formula & space group & functional & result \\
\hline
LaCuO3 & R-3c & r2SCAN meta-GGA & energy offset ΔE to the next same-spin valence band 0.01 eV \\
MnIn2IO8 & Cmmm & r2SCAN meta-GGA & energy offset ΔE to the next same-spin valence band 0.37 eV \\
triclinic C24H32FeN8O4 & P-1 & r²SCAN+rVV10 & energy offset ΔE to the next same-spin valence band 0.50 eV \\
orthorhombic KGdBeSe3 & Cmcm & r²SCAN+rVV10 & energy offset ΔE to the next same-spin valence band 0.00 eV \\
monoclinic Rb2TcCl2F4 & C2/m & r2SCAN meta-GGA & energy offset ΔE to the next same-spin valence band 0.25 eV \\
monoclinic CsHgF6 & C2/m & r2SCAN meta-GGA & energy offset ΔE to the next same-spin valence band 0.94 eV \\
monoclinic SrVSiO5 & C2/c & r²SCAN+U & energy offset ΔE to the next same-spin valence band 0.05 eV \\
rhombohedral Rb4Ce3SmS8 & R-3m & r²SCAN+rVV10 & energy offset ΔE to the next same-spin valence band 0.00 eV; energy offset to the valence-band maximum of the other spin channel 0.03 eV \\
rhombohedral Zn2MnWO6 & R3 & r²SCAN+U & energy offset ΔE to the next same-spin valence band 0.00 eV \\
Bi6IrO12 & R-3 & r2SCAN meta-GGA & energy offset ΔE to the next same-spin valence band 0.00 eV \\
rhombohedral CrV2MoO6 & R3 & r²SCAN+U & energy offset ΔE to the next same-spin valence band 0.00 eV \\
Th2S3-type Ti2O3 & Pnma & r²SCAN+U & energy offset ΔE to the next same-spin valence band 0.00 eV \\
CaEu(CN2)Cl2 & Cm & r2SCAN meta-GGA & energy offset ΔE to the next same-spin valence band 0.00 eV \\
LiMnIn2Br5 & Cmc21 & r²SCAN+U+rVV10 & energy offset ΔE to the next same-spin valence band 0.40 eV \\
hexagonal RbCoBr3 & P6_3/mmc & r²SCAN+U+rVV10 & energy offset ΔE to the next same-spin valence band 0.00 eV \\
Y2MnS4 & Fd-3m & r2SCAN meta-GGA & energy offset ΔE to the next same-spin valence band 0.00 eV \\